Sc4C2PH [Cmcm] | r²SCAN | heat of formation: -1.00 eV per atom